First-principles data

r2SCAN+rVV10 predicts that C7H8BrNO2S [No. 14] has a hole effective mass at 3° from the c axis of 8.5 mₑ, a m_h at 3° to the (100) plane normal of 18 mₑ and a hole mass along the b-axis of 26 mₑ.

r2SCAN+rVV10 predicts that FeGeOTe [Pbcm] has a hole eff. mass (c direction) of 0.11 mₑ, a hole mass along the b-axis of 0.49 mₑ and an a-axis hole effective mass of 2.0 mₑ.

r2SCAN+rVV10 gives CaMgAsCl [No. 166] a hole eff. mass (ab plane) of 0.81 mₑ.

r2SCAN+rVV10 gives BaScTe3 (barium scandium telluride) [No. 12] a hole mass along the b-axis of 0.59 mₑ, a hole eff. mass (c direction) of 0.64 mₑ and a m_h* normal to the bc plane of 7.0 mₑ.

r2SCAN+rVV10 predicts that C5H8ClN5O6 [No. 2] has a hole effective mass at 11° from the c axis of 3.5 mₑ and a m_h at 11° to the (100) plane normal of 4.9 mₑ.

r2SCAN gives BiWO4F [No. 12] a m_h at 19° to [100] of 1.7 mₑ, a hole mass along the b-axis of 1.9 mₑ and a m_h* (19° from c*) of 3.2 mₑ.

r2SCAN gives TbLuCu2O2Se2 [No. 99] a hole eff. mass (ab plane) of 0.61 mₑ and a hole eff. mass (c direction) of 3.1 mₑ.

r2SCAN+rVV10 predicts that RbTbTe4 (rubidium terbium telluride) [No. 125] has a hole eff. mass (ab plane) of 0.26 mₑ and a hole eff. mass (c direction) of 39 mₑ.